DFT results

Y2Te4O11 [C2/c, #15] (temperature: 300 K) was studied in DFT (r2SCAN), where its median speed of heat-carrying phonons along the lowest-κ direction equals 1.6 km/s and its median lifetime of the phonons responsible for heat conduction along the hardest heat-flow direction equals 13 ps.